With PBE, we obtain for Ru₂BiKO₆ (P4/mmm, tetragonal) a conventional cell volume of 123.5 Å³ and a number of atoms in the cell of 10.
Calculations on C₆H₄AgNO₂ (P2₁/c, monoclinic) with r2SCAN+rVV10 yield a conventional cell volume of 560.6 Å³ and a number of atoms in the cell of 56.